Computed values

r²SCAN predicts that V4GeSiN2 (space group P-6m2) has a room-temperature resistivity of 55.3 uOhm cm.

r²SCAN predicts that AlV4S8 (space group F-43m) has a C11 of 135 GPa, a C12 of 54.7 GPa and a C44 of 56.3 GPa.

r²SCAN gives rock salt AmP an unscreened plasma frequency of 3.07 eV, a Fermi velocity vF (rms) of 2.58 ×10⁵ m/s, an electrical resistivity times electron MFP of 14.1 ×10⁻¹⁶ Ω m² and a spin polarisation of the current of 100 %.

r2SCAN+rVV10 gives KRbAs₃ (space group Fmmm) an avg. Bader charge (Rb) of 0.77 e, an avg. Bader charge (K) of 0.78 e and an avg. Bader charge (As) of -0.52 e.